Simulation summary

Br$_{4}$ITl$_{5}$ in I4/mmm by PET-MAD-S 1.6 (machine-learned potential) → unit-cell volume 770.7 Å³, number of formula units Z 2, volume per atom 38.53 Å³
Cs2BeF4 in Pnma by r2SCAN → cell volume 534.8 Å³, number of formula units Z 4
Mo$_{5}$Nb in P2/m by PET-MAD-S 1.6 (machine-learned potential) → unit cell volume 96.59 Å³, number of atoms in the cell 6
Cd$_{3}$Cl$_{10}$Hg$_{2}$ in R$\bar{3}$m by r2SCAN+rVV10 → unit cell volume (hexagonal axes) 1123 Å³, number of formula units Z 3
GeLaNi$_{4}$ in P$\bar{6}$m2 by r2SCAN → unit-cell volume (6 atoms) 88.44 Å³
F$_{3}$NbRb in Pm$\bar{3}$m by r2SCAN+D3(BJ) (remark: doubtful: the cells may be in different spin or electronic states, so their differences needn't come from the stated change) → conventional cell volume (5 atoms) 79.77 Å³
AlGaSb$_{2}$ in P2$_{1}$/m by LDA → unit cell volume 227.3 Å³, number of formula units Z 2
NdP$_{2}$S$_{7}$Tl in P2$_{1}$/c by r2SCAN+rVV10 → cell volume (44 atoms) 1066 Å³, volume per atom 24.22 Å³